DFT results

r2SCAN gives IrLa2LiO6 in P21/c a d_NN(Ir–O) of 1.93 Å, a d_NN(Li–O) of 2.07 Å and a d_NN(La–O) of 2.41 Å.
r2SCAN gives Ir7Hf4Ge6 in Im-3m a d_NN(Ir–Ge) of 2.54 Å and a d_NN(Hf–Ir) of 2.88 Å.
r2SCAN gives CsN2H5 in Pnma a d_NN(N–H) of 1.02 Å and a d_NN(Cs–N) of 3.07 Å.
r2SCAN predicts that In2Bi5O12 in C2/m has a d_NN(In–O) of 2.13 Å and a d_NN(Bi–O) of 2.15 Å.
r2SCAN predicts that HgCuBaF6 in C2 has a d_NN(Cu–F) of 1.87 Å, a d_NN(Hg–F) of 2.17 Å and a d_NN(Ba–F) of 2.59 Å.
r2SCAN gives GaMg6Ge2 in Immm a d_NN(Mg–Ge) of 2.76 Å and a d_NN(Mg–Ga) of 2.77 Å.
r2SCAN+U predicts that PuCu2Cs2O6 in C2/m has a d_NN(Cu–O) of 1.86 Å, a d_NN(Pu–O) of 2.01 Å and a d_NN(Cs–O) of 3.09 Å.
r2SCAN+rVV10 gives GaCr3Te6 in P3m1 a d_NN(Ga–Te) of 2.62 Å and a d_NN(Cr–Te) of 2.68 Å.
r2SCAN gives Ca10Sb4O3 in I4/mmm a d_NN(Ca–O) of 2.33 Å and a d_NN(Ca–Sb) of 3.17 Å.
r2SCAN+rVV10 gives C11H10CuN4O5 in P-1 a d_NN(O–H) of 0.98 Å, a d_NN(N–H) of 1.02 Å, a d_NN(C–H) of 1.08 Å, a d_NN(C–O) of 1.23 Å, a d_NN(C–N) of 1.33 Å and a d_NN(Cu–N) of 1.91 Å.
r2SCAN+rVV10 gives AgBrCl2 in R-3m a d_NN(Br–Cl) of 2.42 Å and a d_NN(Ag–Cl) of 2.71 Å.
r2SCAN+rVV10 predicts that C9H10BrIO in P-1 has a d_NN(C–H) of 1.08 Å, a d_NN(C–C) of 1.38 Å, a d_NN(C–O) of 1.43 Å, a d_NN(O–I) of 2.07 Å and a d_NN(I–Br) of 2.71 Å.
r2SCAN predicts that Sc3Ni4Zn4 in Immm has a d_NN(Ni–Ni) of 2.36 Å, a d_NN(Ni–Zn) of 2.38 Å and a d_NN(Sc–Ni) of 2.69 Å.
r2SCAN+rVV10 predicts that P2S7 in P21/c has a d_NN(P–S) of 1.92 Å and a d_NN(S–S) of 2.05 Å.
r2SCAN gives AcNaOSe in P4/nmm a d_NN(Ac–O) of 2.48 Å and a d_NN(Na–Se) of 2.85 Å.
r2SCAN+rVV10 predicts that IrPtSe4 in P2/m has a d_NN(Ir–Se) of 2.47 Å and a d_NN(Pt–Se) of 2.51 Å.